Calculated properties

Q: What does DFT (PBEsol) give for Co2Cu [I4/mmm] (remark: another spin order may be lower)?
A: The magnetic moment is 3.46 μB/formula unit.

Q: What does DFT (r2SCAN) give for Fe2Si2Th [I4/mmm]?
A: The net moment is 0.00 μB/formula unit.

Q: What does r2SCAN+U+rVV10 give for AuF8MnRb2 [C2/m]?
A: The magnetic moment is 0.00 μB/formula unit.

Task: estimate the DFT (PBE) result for Co3Na2S6 [P-31m].
Answer: magnetic moment 0.90 μB/formula unit

Q: What does WC give for CuAl2-type FeSn2 (remark: not the ground state)?
A: The magnetic moment is 1.59 μB per formula unit.

Q: What does DFT (r2SCAN) give for Ni6Pt6Y [Immm]?
A: The total spin moment per formula unit is 6.31 μB.

Q: What does DFT (r2SCAN) give for Ru3O8 [Cmmm]?
A: The net moment per formula unit is 0.00 μB.

Q: What does DFT (LDA) give for MoS8VW2 [P-6m2]?
A: The net magnetic moment is 0.00 μB per formula unit.

Task: estimate the DFT (r2SCAN) result for CTaTi2 [C2/m].
Answer: magnetic moment per formula unit 0.00 μB

Q: What does DFT (r2SCAN) give for Be3GaTa2 [P6_3/mmc]?
A: The net magnetic moment per f.u. is 0.00 μB.

Q: What does DFT (r2SCAN) give for Al2N3Sc [Immm]?
A: The magnetic moment is 0.00 μB/formula unit.

Task: estimate the r2SCAN+U result for CuO3Pr [R-3c] (remark: 4f moments left out).
Answer: total spin moment per formula unit 0.00 μB

Q: What does DFT (PBE) give for CoCrSb4 [P2/m] (remark: another spin order may be lower)?
A: The total spin moment is 1.92 μB/formula unit.

Q: What does DFT (PBEsol) give for CoHO2 [R3m]?
A: The total magnetic moment is 0.00 μB per formula unit.

Q: What does DFT (r2SCAN) give for ZrTi2Al2 [P4/mbm]?
A: The magnetic moment is 0.00 μB per formula unit.

Task: estimate the DFT (r2SCAN) result for Ca6NiSnZn [Immm].
Answer: magnetic moment 0.00 μB/formula unit